With DFT-r2SCAN, we obtain for SrCaSn2O6 in Pmn21 a largest phonon frequency in the Brillouin zone of 741 cm-1, a frequency of the highest longitudinal optical (LO) mode at the Γ point of 741 cm-1, a mean vibrational frequency of 324 cm-1, a Debye temperature from the mean phonon frequency of 622 K, a widest gap in the phonon density of states of 50 cm-1 and an E$_{ZPE}$ of 60.3 meV per atom. Calculations on Ag2InGaSe4 in I-4 with r2SCAN+rVV10 yield a largest phonon frequency in the Brillouin zone of 256 cm-1, a frequency of the highest longitudinal optical (LO) mode at the Γ point of 256 cm-1, a mean vibrational frequency of 131 cm-1, a Debye temperature from the mean phonon frequency of 252 K, a widest gap in the phonon density of states of 9 cm-1 and an E$_{ZPE}$ of 24.4 meV per atom. With DFT-r2SCAN, we obtain for Zr$_{3}$Y$_{4}$O$_{12}$ in P1 a largest phonon frequency in the Brillouin zone of 721 cm-1, a frequency of the highest longitudinal optical (LO) mode at the Γ point of 717 cm-1, a mean vibrational frequency of 342 cm-1, a Debye temperature from the mean phonon frequency of 656 K, a widest gap in the phonon density of states of 18 cm-1 and an E$_{ZPE}$ of 63.6 meV per atom. With DFT-r2SCAN, we obtain for Sn$_{2}$Ta in Fddd a largest phonon frequency in the Brillouin zone of 208 cm-1, a mean vibrational frequency of 118 cm-1, a Debye temperature from the mean phonon frequency of 226 K, a widest gap in the phonon density of states of 0 cm-1, an E$_{ZPE}$ of 21.9 meV per atom and a c$_{v}$ at 298 K of 0.173 J/g·K.